DFT results

crystal & symmetry & theory & result \\
\hline
Al$_{7}$Cr$_{3}$Te$_{14}$ & P3 & r²SCAN+rVV10 & unit cell volume 1443 Å³; number of atoms in the cell 48; volume per atom 30.06 Å³ \\
CsSb(AsO$_{4}$)$_{2}$ & P-3 & r2SCAN & unit cell volume (12 atoms) 204.4 Å³; volume per atom 17.03 Å³ \\